Simulation summary

Task: estimate the r²SCAN result for langasite-type Ga$_{3}$O$_{14}$Si$_{2}$Sr$_{3}$Ta.
Answer: m*$_{DOS}$ (electrons) 0.72 m_0, effective density of states in the conduction band at 300 K 1.5e+19 cm^-3, energy distance from the lowest conduction band to the next 0.74 eV, m$_{h}$* 5.6 m_0, m$_{dh}$* 13 m_0 and N$_{V}$ (300 K) 1.2e+21 cm^-3

Task: estimate the r2SCAN + SOC result for FrBa2Nb3O10 (space group P4/mmm).
Answer: spin-orbit-induced spin splitting in the valence band 0.00 meV, α (VB spin splitting) 0.00 eV Å, SOC-induced conduction-band spin splitting 0.00 meV and coefficient α of the linear-in-k spin splitting in the conduction band 0.00 eV Å

Task: estimate the r²SCAN result for V3FeRh2 (space group Cmmm).
Answer: V 3d orbital occupancy per atom 3.8, occupied V 3d band center relative to the Fermi level -2.26 eV, Fe 3d orbital occupancy per atom 6.8, occupied Fe 3d band center relative to the Fermi level -2.63 eV, Rh 4d orbital occupancy per atom 8.3 and occupied Rh 4d band center relative to the Fermi level -3.41 eV

Task: estimate the r²SCAN result for Hf2MnGa (space group P4/mmm).
Answer: average Bader charge of Hf 1.15 e, average Bader charge of Mn -1.13 e and average Bader charge of Ga -1.17 e

Q: What does r²SCAN give for tetragonal TcAg2Zn (space group P4/nmm)?
A: The formation energy is -0.03 eV per atom.

Q: What does HSE06 + SOC give for Y3WB7 (space group Cmcm)?
A: The S (undoped, τ ∝ 1/DOS, 300 K) is 5 μV/K, the S (undoped, τ ∝ 1/DOS, 600 K) is 2 μV/K and the S (undoped, τ ∝ 1/DOS, 900 K) is -6 μV/K.

Q: What does r²SCAN give for Hf$_{6}$SnTa (space group Pm$\bar{3}$, cubic)?
A: The unscreened Drude plasma frequency ħω_p is 3.26 eV, the position of the lowest plasmon resonance is 18.13 eV, the plasmonic figure of merit −ε′/ε″ at 633 nm is 0.34, the α$_{s}$ (opaque sample) is 38 %, the T$_{lum}$ (film thickness 10 nm) is 27 % and the average interband ε₂ between 800 and 2500 nm is 49.

Q: What does r²SCAN give for AgF$_{6}$K$_{2}$Na (space group Fm$\bar{3}$m, cubic)?
A: The E$_{hull}$ is 0.0 meV per atom, the atomization energy per atom is 3.44 eV per atom and the theoretical density is 3.50 g/cm3.

Task: estimate the r2SCAN + SOC result for AlMgRhZr (space group F$\bar{4}$3m, cubic).
Answer: spin-orbit-induced spin splitting in the valence band 0.00 meV, α (VB spin splitting) 0.12 eV Å and SOC-induced conduction-band spin splitting 0.00 meV

Task: estimate the r2SCAN+U result for O$_{3}$SrV (space group I4/mcm, tetragonal).
Answer: average Bader charge of Sr 1.63 e, average Bader charge of V 2.21 e and average Bader charge of O -1.28 e

Task: estimate the a model fitted to full electron-phonon transport (PBEsol, on bands fitted to HSE06's, with spin-orbit coupling) result for stannite CuGaSe$_{4}$Zn$_{2}$.
Answer: peak directionally averaged thermoelectric power factor for holes, predicted by a model fit to full matrix elements 12 μW/(cm K²)

Task: estimate the r²SCAN result for Ca5Ir3O12 (space group P-62m) (at 300 K).
Answer: median velocity of phonons carrying heat along the best-conducting direction 2.9 km/s and median lifetime of phonons carrying heat along the best-conducting direction 6.9 ps